DFT results

TiO2(100) (P42/mnm) covered by hexagonal YSi2(10-10) was studied in r²SCAN+rVV10 with HSE06 band edges (remark: this method failed a lab check: a barrier's change between two metals on one substrate), where its φBn equals 0.48 eV and its φBp equals 2.90 eV.
Within r²SCAN+rVV10 with HSE06 band edges, SrHfO3(001) (orthorhombic perovskite type) with a Ni(111) overlayer is found to have a φBn of 2.28 eV.
Within r²SCAN+rVV10 with HSE06 band edges, TaVO5(100) covered by HoAs(100) (remark: this method failed a lab check: a barrier's change between two metals on one substrate; 4f levels left out) is found to have a φBn of 0.02 eV and a φBp of 3.47 eV.
Within r²SCAN with HSE06 band edges, Mg2Cu on Si(001) (remark: this method failed its lab check) is found to have a φBn of 0.45 eV and a φBp of 0.67 eV.